Within DFT (LDA), VS2 (P-3m1) is found to have a unit cell volume of 46.32 Å³, a number of formula units Z of 1 and a volume per atom of 15.44 Å³.

NiFeO(PO4) (C2/c) was studied in r2SCAN+U, where its unit cell volume (32 atoms) equals 349.1 Å³ and its volume per atom equals 10.91 Å³.

Within MACE-MPA-0 (machine-learned potential), tetragonal Tl2PdCl4 (#123) is found to have a unit cell volume (7 atoms) of 235.0 Å³.

orthorhombic In2GaSb3 (#44) was studied in PW91, where its unit cell volume equals 415.5 Å³ and its number of atoms in the cell equals 12.

tetragonal CsAu4P4 (#119) was studied in DFT (PBEsol), where its unit cell volume equals 422.3 Å³, its number of atoms in the cell equals 18 and its volume per atom equals 23.46 Å³.

Within DFT (r2SCAN), PtBe2 (Fddd) is found to have a unit cell volume (Z = 8) of 249.6 Å³.

orthorhombic PtTiF4 (#63) was studied in r2SCAN+U, where its unit cell volume equals 1895 Å³, its number of formula units Z equals 24 and its volume per atom equals 13.16 Å³.

orthorhombic FePtNi2 (#25) was studied in EAM (force field), where its unit cell volume equals 93.51 Å³ and its number of formula units Z equals 2.